Simulation summary

Compound & Space group & Method & Unit cell volume (Z = 2) [Å³] \\
\hline
In$_3$BAs$_4$ & Cm & AM05 & 385.8 \\